DFT results

rev-vdW-DF2 run on BaCu2O2 (space group I41/amd) finished: volume of the unit cell (Z = 4) = 330.6 Å³, volume per atom = 16.53 Å³
PBE run on YW3B2 (space group P6/mmm) finished: cell volume (6 atoms) = 89.16 Å³, volume per atom = 14.86 Å³
r2SCAN+D3(BJ) run on ordered Sc0.5Ga0.5N (space group P4/nmm) finished: unit-cell volume (8 atoms) = 82.90 Å³, volume per atom = 10.36 Å³
RPBE run on RuNiPt2 (space group P4/mmm) finished: unit cell volume (4 atoms) = 58.38 Å³
r2SCAN+rVV10 run on Ho2S3 (space group R-3c) finished: unit cell volume (hexagonal axes, Z = 6) = 738.6 Å³
r2SCAN+rVV10 run on TeClF5 (space group P1) finished: volume of the unit cell (Z = 1) = 118.2 Å³, volume per atom = 16.88 Å³
r2SCAN run on ordered Sc0.6Al0.2Ga0.2N (space group Imm2) finished: unit cell volume = 210.6 Å³, number of atoms in the cell = 20
SevenNet-l3i5 (machine-learned potential) run on pyrochlore-type Sc2Si2O7 finished: unit cell volume = 823.3 Å³, number of atoms in the cell = 88
r2SCAN run on ZrTa2Co9 (space group R-3m) finished: unit cell volume (hexagonal axes) = 459.4 Å³, number of atoms in the cell = 36
HSE06 run on Y3Ru2Au (space group P4/mmm) finished: unit cell volume = 123.7 Å³, number of formula units Z = 1, volume per atom = 20.62 Å³
PBE run on D022-TiGa3 finished: cell volume (8 atoms) = 127.4 Å³, volume per atom = 15.93 Å³
r2SCAN run on La2Pd4GeSb3 (space group P-4m2) finished: conventional cell volume = 220.7 Å³, number of formula units Z = 1
PBEsol run on Sr3AlO4F (space group I4/mcm) finished: unit cell volume = 503.3 Å³, number of formula units Z = 4
r2SCAN run on YRh2Si2 (space group I4/mmm) finished: conventional cell volume (10 atoms) = 162.6 Å³
PET-OMat-S (machine-learned potential) run on Hf2AlN (space group R-3m) finished: cell volume (hexagonal axes) = 190.4 Å³, number of atoms in the cell = 12
r2SCAN run on KGaBiH (space group P3m1) finished: unit cell volume = 103.9 Å³, number of formula units Z = 1
PBEsol run on YScAs (space group P4/nmm) finished: volume of the conventional unit cell (6 atoms) = 129.0 Å³
SevenNet-l3i5+D3(BJ) (machine-learned potential) run on ferroelectric LiNbO3 finished: volume of the unit cell (hexagonal axes, Z = 6) = 323.0 Å³
HSE06 run on PbSnO4 (space group P21212) finished: unit cell volume = 151.6 Å³, number of formula units Z = 2, volume per atom = 12.63 Å³
HSE06 run on D022 MoNi3 finished: conventional cell volume = 91.42 Å³, number of atoms in the cell = 8, volume per atom = 11.43 Å³
r2SCAN run on Ba6Sn2PbGe3 (space group C2) finished: unit cell volume = 887.2 Å³, number of atoms in the cell = 24
r2SCAN run on Li4Zr3S8 (space group R-3m) finished: volume of the conventional unit cell (hexagonal axes) = 859.9 Å³, number of atoms in the cell = 45
MACE-MPA-0 (machine-learned potential) run on ordered Al0.5In0.5GaO3 (space group R3) finished: volume of the conventional unit cell (hexagonal axes) = 310.4 Å³, number of atoms in the cell = 30
SevenNet-l3i5 (machine-learned potential) run on In2GaAlN4 (space group Cm) finished: volume of the unit cell = 215.7 Å³, number of formula units Z = 2, volume per atom = 13.48 Å³